First-principles data

Formula & Symmetry & Method & Result \\
\hline
SrSc2Ir9 & R-3m & DFT-r2SCAN & number of 3d electrons per scandium atom in filled states 1.8; occupied Sc 3d band center relative to the Fermi level -2.45 eV; number of 5d electrons per iridium atom in filled states 8.0; occupied Ir 5d band center relative to the Fermi level -3.22 eV \\
Y2Ir2Cu & Immm & DFT-r2SCAN & number of 4d electrons per yttrium atom in filled states 2.0; occupied Y 4d band center relative to the Fermi level -2.81 eV; number of 5d electrons per iridium atom in filled states 8.2; occupied Ir 5d band center relative to the Fermi level -2.67 eV; number of 3d electrons per copper atom in filled states 9.7; occupied Cu 3d band center relative to the Fermi level -2.85 eV \\
Cs3RbTl2F6 & C2/m & DFT-r2SCAN & number of 5p electrons per cesium atom in filled states 5.9; mean energy of the filled cesium 5p states measured from the valence band edge -6.43 eV; number of 4p electrons per rubidium atom in filled states 6.0; mean energy of the filled rubidium 4p states measured from the valence band edge -8.58 eV; number of 6s electrons per thallium atom in filled states 1.8; mean energy of the filled thallium 6s states measured from the valence band edge -2.51 eV \\
(H3O)2SiF6·2H2O & P2_1/c & r2SCAN+rVV10 & number of 1s electrons per hydrogen atom in filled states 0.4; mean energy of the filled hydrogen 1s states measured from the valence band edge -6.34 eV; number of 3p electrons per silicon atom in filled states 0.6; mean energy of the filled silicon 3p states measured from the valence band edge -4.31 eV; number of 2p electrons per oxygen atom in filled states 5.0; mean energy of the filled oxygen 2p states measured from the valence band edge -3.41 eV \\